Simulation summary

formula; symmetry; functional; smallest principal plasma frequency [eV]; maximum directional plasma frequency ωp,max [eV]; plasma frequency along the a axis [eV]; intraband plasma frequency for b-axis polarisation [eV]; ωp,c [eV]; r.m.s. velocity on the Fermi surface [10⁵ m/s]
Hg2 La1; P6/mmm; r2SCAN meta-GGA; 4.13; 5.83; 4.13; 4.13; 5.83; 5.74